monoclinic GeO5SnSr (space group C2/c); r²SCAN; unit-cell volume: 433.3 Å³; number of atoms in the cell: 32; volume per atom: 13.54 Å³
monoclinic scandium orthovanadate (space group P2/c); PET-OMAD-S (machine-learned potential); unit-cell volume (Z = 2): 120.5 Å³
rhombohedral AlGa (space group R-3m); vdW-DF3-opt2; unit-cell volume (hexagonal axes): 103.8 Å³; number of formula units Z: 3
SnPb3Se3Te (space group Pm); rVV10; unit-cell volume (Z = 1): 253.4 Å³
rhombohedral SSe3Zn4 (space group R3m); PET-MAD-S 1.6 (machine-learned potential); unit-cell volume (hexagonal axes, 24 atoms): 526.2 Å³; volume per atom: 21.92 Å³
montroydite (mercury oxide) (space group Pnma); PET-MAD-S 1.6+D3(BJ) (machine-learned potential); unit-cell volume: 129.2 Å³; number of atoms in the cell: 8
orthorhombic AgAu2Cu5 (space group Cmmm); PET-MAD-S 1.6 (machine-learned potential); unit-cell volume: 221.4 Å³; number of formula units Z: 2; volume per atom: 13.84 Å³
CaAl2Si2-type As2BaCd2 (space group P-3m1); GGA-PBEsol; unit-cell volume: 134.0 Å³; number of atoms in the cell: 5; volume per atom: 26.80 Å³